{"formula": "BiMnS2Br", "sg": "C2/m", "xc": "r2SCAN+rVV10", "net magnetic moment per formula unit [μB]": 0.00}
{"formula": "rhombohedral Mo3Re2Tc3", "sg": "R32, #155", "xc": "r2SCAN", "net magnetic moment per formula unit [μB]": 0.00}
{"formula": "Li2Ti4O7(OH)", "sg": "Pc", "xc": "r2SCAN", "remark": "the magnetic order is undecided", "net magnetic moment per formula unit [μB]": 0.00}
{"formula": "Sn8Si4TeSe5S10", "sg": "P1", "xc": "r2SCAN", "net magnetic moment per formula unit [μB]": 0.00}